Simulation summary

crystal, space group, method, result
Cr2TiS4, C2/m, r²SCAN, energy above hull 10 meV/atom; cohesive energy 4.58 eV/atom; states at Fermi level 0.17 per eV per atom; unenhanced Sommerfeld coefficient 2.80 mJ/(mol K²); density 3.79 g/cm³
Li4TaNb3O12, R3, r²SCAN, isochoric heat capacity (50 K) 36 J/(mol K); isochoric heat capacity (100 K) 134 J/(mol K); isochoric heat capacity (200 K) 294 J/(mol K); isochoric heat capacity (298 K) 376 J/(mol K); isochoric heat capacity (600 K) 460 J/(mol K); isochoric heat capacity (1000 K) 484 J/(mol K)
lanthanum borate (LaBO3), P21/m, "a learned potential, quasi-harmonic to first order, at constant pressure, on a structure that the potential relaxed and DFT didn't", heat capacity at constant pressure at 300 K by a learned potential 84.5 J/(mol K)
BaPdNpS3, P21/m, r²SCAN, energy above hull 31 meV/atom; cohesive energy 5.01 eV/atom; states at Fermi level 0.36 per eV per atom; unenhanced Sommerfeld coefficient 5.10 mJ/(mol K²); density 6.32 g/cm³; formation energy with spin-orbit coupling -1.765 eV/atom